Calculated properties

We ran DFT-r2SCAN on Ca₄ZnIn₃ (P4/mmm, no. 123) and found that its formation energy is -0.5 eV per atom.